Computed values

With HSE06, we obtain for AgMnCdAlO4 (I-4) (remark: another spin order may be lower) a net moment of 5.00 μB per formula unit.
With r2SCAN, we obtain for GdLuCo2Si2 (gadolinium lutetium cobalt silicide) (Imma) (remark: another spin order may be lower) a magnetic moment of 7.67 μB/formula unit.
Calculations on Na6VWO8 (sodium vanadium tungsten oxide) (P2) with PBEsol (remark: another spin order may be lower) yield a total spin moment of 1.00 μB per formula unit.
With r2SCANh, we obtain for K8Ba3HgIr4O16 (C2) (remark: the magnetic order is undecided) a total magnetic moment per formula unit of 0.00 μB.
With AM05, we obtain for Heusler-type Mn3Si (remark: in its own antiferromagnetic order) a magnetic moment of 0.00 μB per formula unit.
With r2SCAN, we obtain for Li4MnOCl4 (P-3m1) a magnetic moment of 0.00 μB/formula unit.
Calculations on SnTeO4 (C2/c) with r2SCAN+rVV10 yield a total magnetic moment of 0.00 μB/formula unit.
With r2SCAN, we obtain for InAlO3 (C2/m) a magnetic moment per formula unit of 0.00 μB.
Calculations on spinel MnCr2S4 (Fd-3m) with AM05 yield a net moment per formula unit of 1.00 μB.
Calculations on YOBr (P4/nmm) with r2SCAN+D4 yield a net magnetic moment of 0.00 μB/formula unit.
Calculations on the Ba-Sr-Bi compound BaSrBi3 (Pnna) with r2SCAN+rVV10 yield a net moment of 0.00 μB/formula unit.
Calculations on Cs3MoO3 (cesium molybdenum oxide) (P-1) with r2SCAN yield a net magnetic moment of 0.00 μB/formula unit.
Calculations on RbCuFeF5 (rubidium copper iron fluoride) (Imma) with r2SCAN (remark: another spin order may be lower) yield a magnetic moment of 5.00 μB per formula unit.
With r2SCAN, we obtain for Mg(BrO3)2 (P21/c) a net moment per formula unit of 0.00 μB.
Calculations on chalcopyrite GaAlAs2 with r2SCAN+rVV10 yield a magnetic moment of 0.00 μB/formula unit.
With PBEsol, we obtain for FeNiSbBr (P3m1) (remark: another spin order may be lower) a net moment of 1.96 μB/formula unit.
Calculations on CsBSe2 (R-3c) with HSE06 yield a total magnetic moment of 0.00 μB/formula unit.
Calculations on Er2HfSeS4 (Pnma) with r2SCAN (remark: 4f moments left out) yield a total magnetic moment per formula unit of 0.00 μB.
Calculations on the Sr-Fe-Al compound Sr2Fe3Al9 (Cmcm) with r2SCAN yield a net magnetic moment per formula unit of 0.00 μB.
Calculations on ZnMnAsO6 (P-31c) with r2SCAN+U yield a total spin moment per formula unit of 2.00 μB.
Calculations on V12RhGe3 (vanadium rhodium germanide) (Fm-3) with r2SCAN (remark: the magnetic order is undecided) yield a magnetic moment per formula unit of 0.00 μB.
Calculations on TaCo4Cu (F-43m) with BEEF-vdW (remark: doubtful) yield a magnetic moment of 2.83 μB per formula unit.
Calculations on MgZnSb2 (magnesium zinc antimonide) (Pca21) with r2SCAN yield a net moment of 0.00 μB per formula unit.
Calculations on AgNbSiS4 (Pnma) with r2SCAN+rVV10 yield a magnetic moment per formula unit of 0.00 μB.